DFT results

* ThNi$_{2}$Zn$_{3}$ intermetallic (#191): r2SCAN magnetic moment per formula unit 0.00 μB
* Sc4ZrO (C2/m): r2SCAN magnetic moment per formula unit 0.00 μB
* Ni2CoIn2 (P3m1): LDA (remark: another spin order may be lower) magnetic moment per formula unit 1.26 μB
* LuFe$_{2}$O$_{4}$ (lutetium iron oxide) (#166): rev-vdW-DF2 (remark: in its own antiferromagnetic order) magnetic moment per formula unit 0.00 μB
* Cs$_{2}$LiAsO$_{4}$ (#82): r2SCAN magnetic moment per formula unit 0.00 μB
* CoPt$_{6}$In intermetallic (#123): OFR2 (remark: not the ground state) magnetic moment per formula unit 3.01 μB
* α-KNO3 (Pnma): r2SCAN magnetic moment per formula unit 0.00 μB
* Ca$_{2}$TiSe$_{4}$ (calcium titanium selenide) (#71): r2SCAN magnetic moment per formula unit 0.00 μB